Computed values

| Crystal | Symmetry | Case | Theory | Remark | Highest zone-center phonon [cm⁻¹] |
|---|---|---|---|---|---|
| BaYNO | P4/mmm | - | PBEsol | without LO-TO splitting | 391 |
| AlHf4N4 | I4/m | at 16 GPa | r2SCAN | without LO-TO splitting | 604 |